Formula & Space group & Theory & Result \\
\hline
ZnMnO2 & Pna21 & r2SCAN+U & shear modulus of elasticity 32.0 GPa; tensile modulus 89.0 GPa; Poisson ratio 0.39; theoretical density 5.03 g/cm^3; modulus of hydrostatic compression 134 GPa; universal elastic anisotropy index 0.06 \\
ThIrCu & Pnma & r²SCAN & shear modulus of elasticity 39 GPa; tensile modulus 108 GPa \\
BaPd & Pnma & r²SCAN & shear modulus of elasticity 14.1 GPa; tensile modulus 37.4 GPa; Poisson ratio 0.33; theoretical density 6.62 g/cm^3; modulus of hydrostatic compression 35.7 GPa; universal elastic anisotropy index 0.39 \\
Bi6MgO4(PO4)4 & P-1 & r²SCAN & shear modulus of elasticity 38.0 GPa; tensile modulus 96.6 GPa; Poisson ratio 0.27; theoretical density 6.96 g/cm^3; modulus of hydrostatic compression 68.8 GPa; universal elastic anisotropy index 1.2 \\
SrRhPt2Ga4 & R-3m & r²SCAN & shear modulus of elasticity 33.3 GPa; tensile modulus 88.9 GPa; Poisson ratio 0.34; theoretical density 9.73 g/cm^3; modulus of hydrostatic compression 84.2 GPa; universal elastic anisotropy index 4.5 \\
NaPmPt4 & F-43m & r²SCAN & shear modulus of elasticity 69.5 GPa; tensile modulus 182 GPa; Poisson ratio 0.31; theoretical density 14.3 g/cm^3; modulus of hydrostatic compression 158 GPa; universal elastic anisotropy index 0.21 \\
Li8TaNb7O24 & R3 & r²SCAN & shear modulus of elasticity 70 GPa; tensile modulus 176 GPa \\
FeCrV4O12 & C2 & r2SCAN+U & shear modulus of elasticity 40.3 GPa; tensile modulus 102 GPa; Poisson ratio 0.26; theoretical density 3.55 g/cm^3; modulus of hydrostatic compression 67.6 GPa; universal elastic anisotropy index 0.55 \\
Mg5Al2 & Ibam & r²SCAN & shear modulus of elasticity 25 GPa; tensile modulus 64 GPa \\
PdPtAu2 & R3m & r²SCAN & shear modulus of elasticity 44.2 GPa; tensile modulus 123 GPa; Poisson ratio 0.39; theoretical density 17.8 g/cm^3; modulus of hydrostatic compression 189 GPa; universal elastic anisotropy index 1.0 \\
Ta4Nb4Ru & R3 & r2SCAN+rVV10 & shear modulus of elasticity 58 GPa; tensile modulus 159 GPa \\
V5O8 & Cc & r2SCAN+U & shear modulus of elasticity 74 GPa; tensile modulus 193 GPa \\
GeMoO4 & I41md & r2SCAN+U & shear modulus of elasticity 111 GPa; tensile modulus 289 GPa; Poisson ratio 0.30; theoretical density 6.16 g/cm^3; modulus of hydrostatic compression 243 GPa; universal elastic anisotropy index 1.4 \\
Sr3Al2Si2 & Immm & r²SCAN & shear modulus of elasticity 34.0 GPa; tensile modulus 81.8 GPa; Poisson ratio 0.20; theoretical density 3.16 g/cm^3; modulus of hydrostatic compression 45.4 GPa; universal elastic anisotropy index 0.18 \\
Sc2ZnGa5 & Pbam & r²SCAN & shear modulus of elasticity 64 GPa; tensile modulus 155 GPa \\
LaNi2Cu3 & P6/mmm & r²SCAN & shear modulus of elasticity 53.4 GPa; tensile modulus 140 GPa; Poisson ratio 0.31; theoretical density 8.43 g/cm^3; modulus of hydrostatic compression 126 GPa; universal elastic anisotropy index 0.10 \\